BPS4 (boron thiophosphate) (space group I222); r2SCAN+rVV10; conventional cell volume (12 atoms) 260.4 Å³
K6B2As3P (space group P1); MACE-MPA-0 (machine-learned potential); conventional cell volume 366.8 Å³; number of atoms in the cell 12
Tl3Si26 (space group P3m1); r2SCAN+rVV10; conventional cell volume 616.0 Å³; number of formula units Z 1; volume per atom 21.24 Å³
Hf3TiNb2N6 (space group P-3m1); PET-OMat-S (machine-learned potential); conventional cell volume (12 atoms) 133.8 Å³
Hf2ScRh2In3 (space group Ama2); DFT (PBEsol); conventional cell volume (32 atoms) 613.7 Å³
CuW2O6 (space group P1); r2SCAN meta-GGA; conventional cell volume (72 atoms) 979.2 Å³; volume per atom 13.60 Å³
RhIr3O8 (space group Cmmm); r2SCAN meta-GGA; conventional cell volume 253.4 Å³; number of atoms in the cell 24
LiBaSb (space group P63/mmc); r2SCAN meta-GGA; conventional cell volume (Z = 2) 192.8 Å³
WTiSe3Te (space group P3m1); vdW-DF3-opt2; conventional cell volume 265.7 Å³; number of formula units Z 2
SrPd3O6 (space group Cmmm); r2SCANh; conventional cell volume 238.6 Å³; number of atoms in the cell 20; volume per atom 11.93 Å³
Y2Ir (space group Pbcm); r2SCAN meta-GGA; conventional cell volume 309.4 Å³; number of formula units Z 4
PdNi3Si4 (space group Amm2); r2SCAN meta-GGA; conventional cell volume 193.2 Å³; number of formula units Z 2
MnFeTe2 (space group P-3m1); MACE-MPA-0 (machine-learned potential); conventional cell volume 83.11 Å³; number of formula units Z 1
Cd4HgS5 (space group Cm); Stillinger-Weber (force field); conventional cell volume 497.9 Å³; number of atoms in the cell 20
ordered SrNiRuSi1.5Ge0.5 (space group C2); r2SCAN meta-GGA; conventional cell volume 354.6 Å³; number of atoms in the cell 20
Hf4AlP (space group I422); r2SCAN meta-GGA; conventional cell volume 225.0 Å³; number of formula units Z 2